According to r²SCAN+rVV10, AlCOSc [R-3m] has a volume of the unit cell (hexagonal axes, 24 atoms) of 277.2 Å³.
At the r²SCAN level, As₄Cs₂O₇ [C2] shows a volume of the unit cell (26 atoms) of 588.1 Å³.
At the optB88-vdW level, SSeZr [P3m1] shows a volume of the unit cell of 72.94 Å³ and a number of formula units Z of 1.
According to r²SCAN, Rh7Ge [Fm-3m] has a volume of the unit cell of 440.3 Å³ and a number of atoms in the cell of 32.